BaSeS (space group Cmcm) was studied in r2SCAN+rVV10 and r2SCAN, where its frequency of the strongest IR mode equals 130 1/cm, its integrated IR intensity (strongest peak) equals 175 km/mol, its IR intensity summed over all modes equals 600 km/mol and its highest polar longitudinal optical phonon frequency equals 387 1/cm.

SrMgTe2 (space group R-3m) was studied in r2SCAN+rVV10 and r2SCAN, where its frequency of the strongest IR mode equals 149 1/cm, its integrated IR intensity (strongest peak) equals 845 km/mol, its IR intensity summed over all modes equals 1264 km/mol and its highest polar longitudinal optical phonon frequency equals 244 1/cm.

Ba2(NO3)(OH)3 (space group P-62m) was studied in DFT (r2SCAN), where its frequency of the strongest IR mode equals 1398 1/cm, its integrated IR intensity (strongest peak) equals 2181 km/mol, its IR intensity summed over all modes equals 4497 km/mol and its highest polar longitudinal optical phonon frequency equals 3773 1/cm.

AgHg3SbO6 (space group R-3c) was studied in DFT (r2SCAN), where its frequency of the strongest IR mode equals 471 1/cm, its integrated IR intensity (strongest peak) equals 1642 km/mol, its IR intensity summed over all modes equals 5377 km/mol and its highest polar longitudinal optical phonon frequency equals 661 1/cm.

Within r2SCAN+U and HSE06, CaLa2VO6 (space group P21/c) is found to have a frequency of the strongest IR mode of 362 1/cm, an integrated IR intensity (strongest peak) of 1075 km/mol, an IR intensity summed over all modes of 11297 km/mol and a highest polar longitudinal optical phonon frequency of 691 1/cm.

TlCd(NO2)3 (space group R3) was studied in DFT (r2SCAN), where its frequency of the strongest IR mode equals 1284 1/cm, its integrated IR intensity (strongest peak) equals 2332 km/mol, its IR intensity summed over all modes equals 4403 km/mol and its highest polar longitudinal optical phonon frequency equals 1383 1/cm.

Ba4CaCu2O6(CO3) (space group Amm2) was studied in DFT (r2SCAN), where its frequency of the strongest IR mode equals 1434 1/cm, its integrated IR intensity (strongest peak) equals 1962 km/mol, its IR intensity summed over all modes equals 10563 km/mol and its highest polar longitudinal optical phonon frequency equals 1469 1/cm.

MnSc2S4 (space group C2/m) was studied in r2SCAN and HSE06, where its frequency of the strongest IR mode equals 262 1/cm, its integrated IR intensity (strongest peak) equals 1225 km/mol, its IR intensity summed over all modes equals 4704 km/mol and its highest polar longitudinal optical phonon frequency equals 415 1/cm.

Within DFT (r2SCAN), Ba3Ca2Si2N6 (space group C2/c) is found to have a frequency of the strongest IR mode of 783 1/cm, an integrated IR intensity (strongest peak) of 2500 km/mol, an IR intensity summed over all modes of 13914 km/mol and a highest polar longitudinal optical phonon frequency of 868 1/cm.

Ti3O5 (space group P2/c) was studied in r2SCAN+U and PBEsol+U, where its frequency of the strongest IR mode equals 451 1/cm, its integrated IR intensity (strongest peak) equals 1182 km/mol, its IR intensity summed over all modes equals 10932 km/mol and its highest polar longitudinal optical phonon frequency equals 835 1/cm.

Within DFT (r2SCAN), SrAl2Sb2O7 (space group R32) is found to have a frequency of the strongest IR mode of 717 1/cm, an integrated IR intensity (strongest peak) of 2753 km/mol, an IR intensity summed over all modes of 7243 km/mol and a highest polar longitudinal optical phonon frequency of 1006 1/cm.

Within DFT (r2SCAN), FeAsS (space group P21/c) is found to have a frequency of the strongest IR mode of 374 1/cm, an integrated IR intensity (strongest peak) of 592 km/mol, an IR intensity summed over all modes of 2561 km/mol and a highest polar longitudinal optical phonon frequency of 484 1/cm.